According to Meep, on r²SCAN+U, monoclinic VSbO<sub>5</sub> (space group No. 15) (gap: own, wavelength: 365, period: 100, width: 30, height: 150) has a wire-grid extinction ratio at 365 nm of 4.0 dB and a wire-grid transmittance at 365 nm of 89 %.
According to Meep, on r²SCAN, monoclinic Sr<sub>2</sub>CaReO<sub>6</sub> (space group No. 14) has a wire-grid extinction ratio at 365 nm of 6.3 dB and a wire-grid transmittance at 365 nm of 85 %.
At the Meep, on r²SCAN level, trigonal SrGe<sub>3</sub>Si<sub>4</sub> (space group No. 164) shows a wire-grid extinction ratio at 365 nm of 53.6 dB and a wire-grid transmittance at 365 nm of 55 %.
At the Meep, on r²SCAN with the gap of HSE06 level, orthorhombic Zn<sub>3</sub>CrN<sub>4</sub> (space group No. 31) shows a wire-grid extinction ratio at 365 nm of 23.3 dB and a wire-grid transmittance at 365 nm of 68 %.
According to Meep, on r²SCAN, cubic V<sub>2</sub>ReMn (space group No. 225) has a wire-grid extinction ratio at 365 nm of 45.3 dB and a wire-grid transmittance at 365 nm of 62 %.
According to Meep, on r²SCAN, hexagonal Sr<sub>4</sub>Zn<sub>3</sub>Si<sub>5</sub> (space group No. 187) has a wire-grid extinction ratio at 365 nm of 25.5 dB and a wire-grid transmittance at 365 nm of 65 %.
At the Meep, on r²SCAN level, Ni2Co3O9 (space group P-1) (gap: HSE06, wavelength: 365, period: 100, width: 30, height: 150) shows a wire-grid extinction ratio at 365 nm of 23.5 dB and a wire-grid transmittance at 365 nm of 66 %.
According to Meep, on r²SCAN+rVV10 with the gap of HSE06, orthorhombic Zn<sub>3</sub>Ru<sub>8</sub>Te<sub>19</sub> (space group No. 36) has a wire-grid extinction ratio at 365 nm of 52.5 dB and a wire-grid transmittance at 365 nm of 56 %.
According to Meep, on PBEsol with the gap of HSE06, tetragonal Zr<sub>2</sub>Ir<sub>2</sub>GeTe (space group No. 115) (gap: HSE06, wavelength: 365, period: 100, width: 30, height: 150) has a wire-grid extinction ratio at 365 nm of 47.4 dB and a wire-grid transmittance at 365 nm of 48 %.
According to Meep, on r²SCAN with the gap of HSE06, monoclinic MnO(SeO<sub>4</sub>) (space group No. 15) has a wire-grid extinction ratio at 365 nm of 6.3 dB and a wire-grid transmittance at 365 nm of 86 %.